crystal; space group; case; theory; remark; result
cubic Y2O3(110) with a cubic LaAlO3(110) overlayer; -; -; r²SCAN+rVV10 with HSE06 band edges; -; "valence offset (film less substrate) -0.15 eV; conduction offset (film less substrate) -0.96 eV"
Ti-Ta-W compound Ti3TaW; C2/m; -; r²SCAN; -; "plasma frequency 2.95 eV; rms Fermi velocity 2.21 ×10⁵ m/s; resistivity times mean free path 13.8 ×10⁻¹⁶ Ω m²; lowest plasma frequency 2.76 eV; highest plasma frequency 3.16 eV; resistivity times mean free path along best axis 12.7 ×10⁻¹⁶ Ω m²"
Fm-3m TaN(100) on P31c Si3N4(10-10); -; -; r²SCAN+rVV10 with HSE06 band edges; this method failed a lab check: a barrier's change between two metals on one substrate; "electron barrier 3.56 eV; hole barrier 2.58 eV"
Ba-Pt-Au compound BaPt4Au8; I4/mmm; -; r²SCAN; -; "field gradient Vzz (Ba) 2.83 ×10²¹ V/m²; field gradient's asymmetry (Ba) 0.00; quadrupole coupling size (Ba) 16.1 MHz; highest NQR line (Ba) 8.07 MHz"
Cu2InRuO6; C2/c; -; r²SCAN+U; -; "nearest neighbours (Ru–O) 1.85 Å; nearest neighbours (Cu–O) 1.87 Å; nearest neighbours (In–O) 2.13 Å"
single-layer MoTe2 contacted by Zn(10-10); -; -; r²SCAN+rVV10; -; change of vacuum level on adding the sheet -0.0257 eV
ordered PbSn2Se2.5Te0.5; P3m1; Au_Sn (site 2 of 4), 1 in 12; LDA; doubtful: it includes the strain energy of another functional's geometry; substitution energy 1.90 eV
ordered ZrTa0.5Nb0.5O4F; P2; -; HSE; -; "mean distance from Nb to its 5 nearest neighbours 1.932 Å; mean distance from Ta to its 5 nearest neighbours 1.939 Å"